First-principles data

Crystal; Symmetry; Case; Theory; Result
GaAl3As3Sb; P3m1; -2.4% biaxial strain in the (0001) plane; DFT-r2SCAN; minimum optical phonon frequency ω_min at the Γ point (imaginary modes negative) 46.50 1/cm
tungsten molybdenum manganese boride (WMo2MnB4); Imm2, orthorhombic; -; phonons alone in PBEsol, with the spins held in order, at 300 K; "resistivity due to electron-phonon scattering at 300 K 22.45 μΩ cm; electronic mean free path ℓ (300 K, phonon scattering only) 7.3 nm"
ThLiNS; R-3m, rhombohedral; -; DFT-PBEsol; CBM effective mass 0.68 m_e
trirutile TiLi2F6; -; evaluated at temperature T = 300 K; DFT-r2SCAN; "median mean free path of heat-carrying phonons 5.1 nm; κ-weighted median phonon speed 2.7 km s⁻¹; median phonon lifetime (heat-carrying modes) 1.9 ps"